{"compound": "AgZn2InSe4", "space_group": "P3m1", "method": "HSEsol", "average volume per atom [Å3/atom]": 23.2}